At the r²SCAN level, monoclinic SrYCuS$_{3}$ (P2$_{1}$/m) (remark: without LO-TO splitting) shows a highest optical phonon frequency at Γ of 309 1/cm. At the r²SCAN+D3(BJ) level, trigonal AcScSeO$_{6}$ (P312) (remark: without LO-TO splitting) shows a highest optical phonon frequency at Γ of 698 1/cm. According to GGA-PBEsol, tetragonal V$_{2}$RuNi$_{3}$ (P4/mmm) (remark: without LO-TO splitting) has a highest optical phonon frequency at Γ of 275 1/cm. According to r²SCAN, La2N2S (C2/c) (remark: without LO-TO splitting) has a highest optical phonon frequency at Γ of 1060 1/cm. According to r²SCAN, tetragonal CdZn$_{2}$WAs$_{4}$ (I$\bar{4}$2m) (remark: without LO-TO splitting) has a highest optical phonon frequency at Γ of 272 1/cm. According to SevenNet-l3i5 (machine-learned potential), tetragonal YScAu (I4mm) (remark: without LO-TO splitting) has a highest optical phonon frequency at Γ of 181 1/cm. According to r²SCAN, orthorhombic RuSbAs (Pmn2$_{1}$) (remark: without LO-TO splitting) has a highest optical phonon frequency at Γ of 280 1/cm. According to GGA-PBEsol, monoclinic CdY$_{4}$Se$_{7}$ (Cm) (remark: without LO-TO splitting) has a highest optical phonon frequency at Γ of 222 1/cm. At the r²SCAN+rVV10 level, BiSe2 (C2/m) (remark: without LO-TO splitting) shows a highest optical phonon frequency at Γ of 284 1/cm. According to r²SCAN, monoclinic SrZrSi$_{2}$O$_{7}$ (C2) (+1% biaxial strain in the (001) plane) (remark: without LO-TO splitting) has a highest optical phonon frequency at Γ of 974 1/cm. According to PET-OMat-S (machine-learned potential), rhombohedral Ir$_{3}$Cu$_{2}$ (R$\bar{3}$m) (remark: without LO-TO splitting) has a highest optical phonon frequency at Γ of 238 1/cm. At the GGA-PBEsol level, hexagonal Ti$_{2}$FeN (P6$_{3}$/mmc) (remark: without LO-TO splitting) shows a highest optical phonon frequency at Γ of 588 1/cm. According to r²SCAN, monoclinic K$_{6}$Hg$_{3}$O (C2/m) (at 2 GPa) (remark: without LO-TO splitting) has a highest optical phonon frequency at Γ of 304 1/cm. At the GGA-PBEsol level, hexagonal HfTaAsP (P6$_{3}$mc) (remark: without LO-TO splitting) shows a highest optical phonon frequency at Γ of 416 1/cm. According to AM05, LaInSe2 (P21) (remark: without LO-TO splitting) has a highest optical phonon frequency at Γ of 197 1/cm. According to GGA-PBEsol, orthorhombic ordered PbS$_{0.25}$Se$_{0.75}$ (Pmmm) (remark: without LO-TO splitting) has a highest optical phonon frequency at Γ of 179 1/cm.